formula & space group & system & theory & result \\
\hline
Ti4Co5Zn & P4/mmm & - & DFT-r2SCAN & elastic constant C11 264 GPa; elastic constant C12 112 GPa; elastic constant C13 94.2 GPa; elastic constant C33 286 GPa; elastic constant C44 90.3 GPa; elastic constant C66 108 GPa \\
Hg2CdZnS4 & I-42m & Li on Cd's site, in the growth that favours it most & r²SCAN with HSE06 band edges & charge-state +1 formation energy (E_F at the VB maximum) 0.48 eV; charge-state -1 formation energy (E_F at the VB maximum) 1.01 eV \\